Simulation summary

formula	space group	method	result
cubic FeNbO$_{6}$Sr$_{2}$	Fm-3m	r2SCAN+U	splitting between the top valence band and the next same-spin band 0.00 eV
tetragonal AsVZr	I4/mmm	r2SCAN	abs(C$_{Q}$) for V 3.23 MHz; V NQR frequency ν$_{NQR}$ (highest line) 0.685 MHz; EFG tensor eigenvalue V$_{zz}$ for As 1.73 ×10²¹ V/m²; EFG asymmetry (As) 0.00; abs(C$_{Q}$) for As 13.0 MHz; As NQR frequency ν$_{NQR}$ (highest line) 6.49 MHz
monoclinic As$_{3}$Mn$_{2}$	C2/m	r2SCAN	unscreened plasma frequency 3.67 eV; v$_{F}$,rms 5.93 ×10⁵ m/s; resistivity–mean free path product (ρλ) 23.3 ×10⁻¹⁶ Ω m²; minimum plasma frequency 2.99 eV; maximum Drude plasma frequency 4.45 eV; best-axis ρλ 16.9 ×10⁻¹⁶ Ω m²
B3AsO6	Pa-3	r2SCAN	magnetization M 0.00 μ_B/atom